Q: What does DFT-r2SCAN give for cubic BaPbO3 (Pm-3m)?
A: The formation energy from the elements is -1.90 eV per atom.

Q: What does DFT-r2SCAN give for MgIn3Ga (P-1)?
A: The bare plasma frequency ω$_{pl}$ is 6.75 eV, the square root of the mean-square Fermi velocity is 10.5 ×10⁵ m/s, the λ × ρ$_0$ is 12.0 ×10⁻¹⁶ Ω m², the min. plasma freq. is 5.68 eV, the largest principal plasma frequency is 7.36 eV and the resistivity–mean free path product along the best axis is 10.6 ×10⁻¹⁶ Ω m².

Task: estimate the r2SCAN+rVV10 result for C$_{10}$H$_{12}$F$_2$O$_2$S (P2$_1$).
Answer: mean Bader effective charge Q$_B$ of C 0.12 e, mean Bader effective charge Q$_B$ of H 0.12 e, mean Bader effective charge Q$_B$ of O -1.27 e, mean Bader effective charge Q$_B$ of S 1.30 e and mean Bader effective charge Q$_B$ of F -0.68 e

Task: estimate the r2SCAN with spin–orbit coupling result for Zn$_3$CuNi$_{12}$ (P4/mmm).
Answer: orbital moment of Cu for c-axis magnetisation 0.004 Bohr magnetons and local orbital moment on Cu for spin quantisation along the a axis 0.005 Bohr magnetons